Simulation summary

Task: estimate the GFN1-xTB (tight binding) result for beta-Si3N4 (under uniaxial strain of -1.6% in the [0001] direction).
Answer: theoretical VBM–CBM gap 4.69 eV
Experiment gives unstrained Si3N4 (amorphous) a band gap of 5.0 eV (298 K).

Task: estimate the PET-OMAD-S (machine-learned potential) result for Mo2RuCu (P4mm).
Answer: lowest optical phonon frequency at Γ (imaginary shown as negative) 105.5 1/cm

Task: estimate the r2SCAN+U+rVV10 result for CdI2-type TiCl2 (P-3m1) (at 300 K).
Answer: κL,a 11 W/m-K, lattice thermal conductivity along the b axis 11 W/m-K and phonon thermal conductivity parallel to c 1.4 W/m-K

Q: What does HSE06+SOC give for electrons as charge carriers in ScAl3N4 (Cm, #8)?
A: The thermopower at 900 K for a doping level of 1e+18 cm⁻³ is -551 μV/K, the thermopower at 900 K for a doping level of 1e+19 cm⁻³ is -359 μV/K, the thermopower at 900 K for a doping level of 1e+20 cm⁻³ is -207 μV/K and the thermopower at 900 K for a doping level of 1e+21 cm⁻³ is -136 μV/K.

Task: estimate the r2SCAN+rVV10 with HSE06 band edges result for trigonal Nd2O2S(0001) on a hexagonal WSe2(0001) substrate (remark: 4f levels left out).
Answer: valence band offset (Nd2O2S relative to WSe2) -0.803 eV and conduction band offset (Nd2O2S relative to WSe2) 1.67 eV

Q: What does r2SCAN+rVV10 give for the Cs2TlAs3P4(010) surface (Cc, #9)?
A: The surface energy γ is 0.24 J m-2.

Task: estimate the DD-RSH-CAM result for a hydrogen interstitial in Sr2ZnO3 (Pnma, #62).
Answer: (-/+) thermodynamic transition level above the valence band edge 4.51 eV and (-/+) thermodynamic transition level below the conduction band edge 1.27 eV

Task: estimate the r²SCAN result for CaMo2O5 (P21/m, #11) ((100)-plane biaxial strain: -1.5%).
Answer: DOS within ~0.4 eV of EF 0.394 states/eV per atom, ΔE vs. the undeformed cell 4.830 meV per atom and mean in-plane stress (negative in compression) -4.065 GPa

Q: What does r²SCAN give for Zr5InGa2 (I4/mcm)?
A: The principal component of the electric field gradient at the indium site is 0.29 ×10²¹ V/m², the η of the EFG at In is 0.00, the magnitude of the In quadrupole coupling constant is 5.41 MHz, the In NQR frequency ν_NQR (highest line) is 0.901 MHz, the principal component of the electric field gradient at the gallium site is -4.17 ×10²¹ V/m² and the η of the EFG at Ga is 0.88.

Q: What does r2SCAN+U give for CuNiO2 (P63/mmc, #194)?
A: The ΔHf is -0.92 eV atom⁻¹.

Q: What does r²SCAN give for LaCoC2 (P41, #76)?
A: The compression modulus is 157 GPa.

Task: estimate the r2SCAN+U result for LiMoSiO4 (Cmcm, #63).
Answer: Néel temperature 81 K, mean-field estimate of the ordering temperature 592 K and Curie-Weiss temperature θCW -633 K

Q: What does PET-OMAD-S (machine-learned potential) give for Sc2Te3 (C2/c)?
A: The ΔHf is -1.20 eV atom⁻¹.

Q: What does r2SCAN+rVV10 give for C2H3Cl3 (Pnma, #62)?
A: The bulk modulus divided by modulus of rigidity is 1.60, the longitudinal acoustic velocity is 3.01 km/s, the S-wave velocity VS is 1.76 km/s, the average sound velocity is 1.95 km/s, the Debye temperature TD is 233 K and the minimum phonon thermal conductivity is 0.59 W/m-K.

Q: What does r2SCAN+U+rVV10 give for chalcanthite (CuSO4·5H2O)?
A: The principal component of the electric field gradient at the sulfur site is 0.90 ×10²¹ V/m², the η of the EFG at S is 0.48, the magnitude of the S quadrupole coupling constant is 1.51 MHz and the S NQR frequency ν_NQR (highest line) is 0.781 MHz.

Q: What does r²SCAN give for the TiNi6Cu(100) surface (P4/mmm, #123)?
A: The surface energy γ is 2.47 J m-2.